Calculated properties

formula & space group & case & functional & remark & result \\
\hline
Au3RhBa8 & #21 & - & r2SCAN & - & energy above hull 0.0 meV/atom; cohesive energy 3.17 eV/atom; states at Fermi level 0.55 per eV per atom; unenhanced Sommerfeld coefficient 15.5 mJ/(mol K²); density 5.16 g/cm³; formation energy with spin-orbit coupling -0.495 eV/atom \\
La2Ru3Pt & R-3m & on the lattice of La2Ru3Co & PBEsol+DMFT & - & electronic heat capacity coefficient γ 11.400 mJ/(mol K²) \\
Ag3Y3Ge2Si & #189 & - & r2SCAN & - & energy above hull 0.0 meV/atom; cohesive energy 4.41 eV/atom; states at Fermi level 0.10 per eV per atom; unenhanced Sommerfeld coefficient 2.16 mJ/(mol K²); density 6.91 g/cm³ \\
Pt4Ni3Si & #139 & - & r2SCAN & - & energy above hull 74 meV/atom; cohesive energy 5.45 eV/atom; states at Fermi level 1.00 per eV per atom; unenhanced Sommerfeld coefficient 18.88 mJ/(mol K²); density 15.53 g/cm³; formation energy with spin-orbit coupling -0.271 eV/atom \\
NiCu4Si2S7 & #5 & - & PBEsol+DMFT & - & electronic heat capacity coefficient γ 35.39 mJ/(mol K²) \\
In3NaAs2Se2 & #115 & - & r2SCAN+rVV10, harmonic & - & ratio of the lowest phonon gap's upper edge to its lower (1 if there is no gap) by r2SCAN 1; zero-point energy by r2SCAN 26.5 meV per atom; vibrational entropy at 298 K by r2SCAN 314.4 J/(mol K) \\
ordered Sr0.5Ca0.5MgIn & #164 & - & r2SCAN & - & energy above hull 17 meV/atom; cohesive energy 2.42 eV/atom; states at Fermi level 0.42 per eV per atom; unenhanced Sommerfeld coefficient 3.00 mJ/(mol K²); density 3.86 g/cm³ \\
PtLa2Br2 & #166 & - & r2SCAN+rVV10 & - & energy above hull 36 meV/atom; cohesive energy 5.24 eV/atom; states at Fermi level 0.22 per eV per atom; unenhanced Sommerfeld coefficient 2.55 mJ/(mol K²); density 6.65 g/cm³; formation energy with spin-orbit coupling -1.719 eV/atom \\
Ba3Au4Sb2 & C2/m & - & r2SCAN+rVV10 & - & energy above hull 45 meV/atom; cohesive energy 3.98 eV/atom; states at Fermi level 0.25 per eV per atom; unenhanced Sommerfeld coefficient 5.31 mJ/(mol K²); density 8.96 g/cm³; formation energy with spin-orbit coupling -0.915 eV/atom \\
V2FeNiSn2 & I-42d & (110) surface, 6.1 Å film & PBEsol+DMFT & - & electronic heat capacity coefficient γ 51.618 mJ/(mol K²) \\
PdBa2S3 & #71 & - & r2SCAN+rVV10 & - & energy above hull 51 meV/atom; cohesive energy 4.76 eV/atom; states at Fermi level 0.31 per eV per atom; unenhanced Sommerfeld coefficient 4.44 mJ/(mol K²); density 4.93 g/cm³ \\
RhLu3O & #167 & - & PBEsol+DMFT & - & electronic heat capacity coefficient γ 11.715 mJ/(mol K²) \\
CoFe3Mo2 & #194 & - & PBEsol+DMFT & - & electronic heat capacity coefficient γ 54.726 mJ/(mol K²) \\
In8AuPd6 & #148 & - & r2SCAN & - & energy above hull 21 meV/atom; cohesive energy 3.66 eV/atom; states at Fermi level 0.37 per eV per atom; unenhanced Sommerfeld coefficient 13.2 mJ/(mol K²); density 9.80 g/cm³; formation energy with spin-orbit coupling -0.507 eV/atom \\
Th2Ga4Al3 & Cmce & element: Al & r2SCAN, harmonic & - & ratio of the lowest phonon gap's upper edge to its lower (1 if there is no gap) by r2SCAN 1.1; zero-point energy by r2SCAN 29.7 meV per atom; vibrational entropy at 298 K by r2SCAN 315.9 J/(mol K); mean frequency of Al's vibrations by r2SCAN 229 cm⁻¹; mean force constant of Al by r2SCAN 92 N/m; root-mean-square displacement of Al along one axis at 0 K by r2SCAN 0.0568 Å \\
TiNiTe2 & #64 & - & r2SCAN+rVV10 & - & energy above hull 0.0 meV/atom; cohesive energy 4.38 eV/atom; states at Fermi level 0.26 per eV per atom; unenhanced Sommerfeld coefficient 2.44 mJ/(mol K²); density 6.63 g/cm³; formation energy with spin-orbit coupling -0.666 eV/atom \\
AgPtSc4 & #216 & - & r2SCAN & - & energy above hull 0.0 meV/atom; cohesive energy 4.73 eV/atom; states at Fermi level 0.91 per eV per atom; unenhanced Sommerfeld coefficient 12.96 mJ/(mol K²); density 6.37 g/cm³; formation energy with spin-orbit coupling -0.625 eV/atom \\
AlMnCa2O6 & #14 & - & r2SCAN+U & - & energy above hull 60 meV/atom; states at Fermi level 0.30 per eV per atom; unenhanced Sommerfeld coefficient 7.0 mJ/(mol K²); density 4.16 g/cm³ \\
amorphous Ta0.82Al0.18O2.32 & - & - & r2SCAN+rVV10 & a learned potential made the glass & vibrational entropy at 300 K 2.35 k_B per atom; zero-point energy 74.6 meV/atom \\
Al4Cu2Ir & #65 & - & PBEsol & - & lowest optical phonon at the zone centre (negative if imaginary) 101.3 cm⁻¹; mean linear thermal expansion coefficient at 300 K 10.49 10⁻⁶/K; mean Grüneisen parameter at 300 K 1.751; heat capacity at constant pressure at 300 K 160.79 J/(mol K); entropy at 298.15 K 191.10 J/(mol K) \\
Pd8InP2 & C2/m & - & r2SCAN & - & energy above hull 42 meV/atom; cohesive energy 4.34 eV/atom; states at Fermi level 0.33 per eV per atom; unenhanced Sommerfeld coefficient 8.7 mJ/(mol K²); density 10.13 g/cm³ \\
ZrCo2Zn & Fm-3m & - & PBEsol+DMFT & - & electronic heat capacity coefficient γ 3.136 mJ/(mol K²) \\
Ti5HfC5 & #12 & - & r2SCAN+DMFT at 600 K with a fixed double counting & - & magnetic ions' share of the states at the poorer edge of the gap by DMFT, taken as 0 if there is no gap or a wide band sets it 0.00 %; electronic heat capacity coefficient by DMFT 9.7 mJ/(mol K²) \\
SrRuO4 & I41/a & - & a learned potential, harmonic, on a structure that the potential relaxed and DFT didn't & - & ratio of the lowest phonon gap's upper edge to its lower (1 if there is no gap) by a learned potential 2; zero-point energy by a learned potential 59.9 meV per atom; vibrational entropy at 298 K by a learned potential 150.6 J/(mol K) \\
Pt2Ni12Ge7 & #174 & - & r2SCAN & - & energy above hull 50 meV/atom; cohesive energy 4.74 eV/atom; states at Fermi level 0.36 per eV per atom; unenhanced Sommerfeld coefficient 17.6 mJ/(mol K²); density 10.37 g/cm³; formation energy with spin-orbit coupling -0.238 eV/atom \\
AuMg5Y6 & #65 & - & r2SCAN & - & energy above hull 34 meV/atom; cohesive energy 3.29 eV/atom; states at Fermi level 0.83 per eV per atom; unenhanced Sommerfeld coefficient 23.4 mJ/(mol K²); density 4.41 g/cm³; formation energy with spin-orbit coupling -0.237 eV/atom \\
delafossite RhCuO2 & #166 & element: Cu & r2SCAN, harmonic, at constant volume & - & harmonic heat capacity at 298 K by r2SCAN 74.4 J/(mol K) \\
MnZr & #227 & - & r2SCAN & - & energy above hull 20 meV/atom; cohesive energy 4.57 eV/atom; states at Fermi level 0.71 per eV per atom; unenhanced Sommerfeld coefficient 3.36 mJ/(mol K²); density 6.53 g/cm³ \\
AuCu2F8 & #12 & - & r2SCAN+U+rVV10 & - & energy above hull 159 meV/atom; states at Fermi level 0.17 per eV per atom; unenhanced Sommerfeld coefficient 4.4 mJ/(mol K²); density 5.57 g/cm³; formation energy with spin-orbit coupling -1.370 eV/atom \\
Pd4YGe12 & #204 & - & r2SCAN & - & energy above hull 149 meV/atom; cohesive energy 4.14 eV/atom; states at Fermi level 0.53 per eV per atom; unenhanced Sommerfeld coefficient 21.2 mJ/(mol K²); density 7.18 g/cm³ \\
ReAm6O12 & #148 & - & r2SCAN & - & energy above hull 23 meV/atom; cohesive energy 5.90 eV/atom; states at Fermi level 0.42 per eV per atom; unenhanced Sommerfeld coefficient 18.8 mJ/(mol K²); density 11.04 g/cm³ \\
Sn2Bi2Te5 & #164 & - & r2SCAN+rVV10 & - & isochoric heat capacity (50 K) 144.9 J/(mol K); isochoric heat capacity (100 K) 198.9 J/(mol K); isochoric heat capacity (200 K) 217.8 J/(mol K); isochoric heat capacity (298 K) 221.4 J/(mol K); isochoric heat capacity (600 K) 224.1 J/(mol K); isochoric heat capacity (1000 K) 224.1 J/(mol K) \\